DFT results

Hf6CN5 [Cmmm] by PBEsol => volume of the unit cell (24 atoms) 277.0 Å³
Na2NiAs2 [Cmcm] by PBE => volume of the unit cell (Z = 4) 428.3 Å³
Tl2HgSnTe4 [I-42m] by r2SCANh => volume of the unit cell 541.9 Å³, number of formula units Z 2, volume per atom 33.87 Å³
Ti2ZrNbSi4 [Pmmm] by PET-MAD-S 1.6 (machine-learned potential) => volume of the unit cell 126.0 Å³, number of atoms in the cell 8, volume per atom 15.75 Å³
Cr4NiCuS8 [F-43m] by r2SCAN => volume of the unit cell (Z = 4) 949.2 Å³
Sr2IrO4 [I4/mmm] by PBEsol => volume of the unit cell 190.3 Å³, number of atoms in the cell 14
Sc2Si [P63/mmc] by r2SCAN-L => volume of the unit cell 113.2 Å³, number of atoms in the cell 6, volume per atom 18.86 Å³
Pb7CdBa2 [P-4m2] by PBEsol => volume of the unit cell (Z = 1) 343.4 Å³
FeYO3 [R-3c] by MACE-MPA-0 (machine-learned potential) => volume of the unit cell (hexagonal axes) 354.7 Å³, number of formula units Z 6, volume per atom 11.82 Å³
Al3GaAs4 [Amm2] by CHGNet 0.3.0 (machine-learned potential) => volume of the unit cell 377.8 Å³, number of formula units Z 2
YNaSSe [R3m] by PBEsol => volume of the unit cell (hexagonal axes, Z = 3) 281.8 Å³, volume per atom 23.48 Å³
Sr4GeBr4 [C2/m] by r2SCAN => volume of the unit cell (Z = 2) 661.7 Å³, volume per atom 36.76 Å³
NpLi3Br8 [C2/m] by r2SCAN+rVV10 => volume of the unit cell 663.1 Å³, number of formula units Z 2
EuRuRhGe2 [I-4m2] by r2SCAN => volume of the unit cell (10 atoms) 184.2 Å³, volume per atom 18.42 Å³
CuLuSrS3 [Cmcm] by r2SCAN+rVV10 => volume of the unit cell (Z = 4) 497.0 Å³
MnHgSeTe [P3m1] by SevenNet-0 (machine-learned potential) => volume of the unit cell 249.2 Å³, number of atoms in the cell 8